{"formula": "BaAg2Te2", "sg": "I4/mmm", "xc": "DFT-PBEsol", "volume of the conventional unit cell [Å³]": 278.0, "number of atoms in the cell": 10, "volume per atom [Å³]": 27.80}